DFT results

| compound | symmetry | case | functional | remark | result |
|---|---|---|---|---|---|
| RhPt(110) surface | No. 141 | 8.2 Å slab | PBEsol | - | γ_surf 2.6 J/m² |
| HfCuSi2 | P4/nmm | - | PBEsol+SOC | - | superconducting gap Δ 0.021 meV; superconducting London penetration depth 52 nm; ξ 4000 nm; γ (with electron-phonon mass enhancement) 4.7 mJ/(K² mol of formula units); spin-summed density of states at the Fermi energy 0.36 per eV per atom; Drude plasma energy 4.4 eV |
| Hg0.3125Mg0.6875S/GaAs on GaAs(110) | - | - | HSE06+SOC | this method failed a lab check: barrier for electrons | CBO (GaAs − Hg0.3125Mg0.6875S) 0.308 eV |
| CuPt2S4 | No. 10 | - | r2SCAN | - | K/G 2.29; compressional wave velocity 4.56 km s⁻¹; shear-wave speed cs 2.39 km s⁻¹; average acoustic velocity 2.68 km s⁻¹; Debye temperature 305 K; minimum lattice thermal conductivity 0.76 W/(m K) |